DFT results

Within r2SCAN+rVV10 with HSE06 band edges, selenium on the tellurium site in monoclinic Cu2CdGeTe2Se2 (space group C2) (in the growth that favours it most) is found to have a formation energy E_f of the defect with charge 0 for a Fermi level at the top of the valence band of 0.01 eV. Electron transport in trigonal CaBe2P2 (space group P-3m1) was studied in HSE06 with spin–orbit coupling, where its Seebeck coefficient at room temperature and a carrier concentration of 1e+18 cm⁻³ equals -604 μV/K, its Seebeck coefficient at room temperature and a carrier concentration of 1e+19 cm⁻³ equals -406 μV/K, its Seebeck coefficient at room temperature and a carrier concentration of 1e+20 cm⁻³ equals -212 μV/K and its Seebeck coefficient at room temperature and a carrier concentration of 1e+21 cm⁻³ equals -55 μV/K. monoclinic PbRuO3 (space group P21/m) was studied in rVV10 (remark: doubtful), where its electron effective mass equals 3.20 m_0. Pt substituting for Si in MgCu2SiSe4 (space group Pmn21) (1 in 4) was studied in r2SCAN+SOC (remark: doubtful: it includes the strain energy of another functional's geometry), where its substitutional energy equals 2.2 eV.